Ge1 Mn1 O3 [Pbca] | optB86b-vdW | computed direct gap Eg^dir 0.37 eV
Au1 K2 Sb1 [Cmcm] | DFT-r2SCAN | computed direct gap Eg^dir 1.31 eV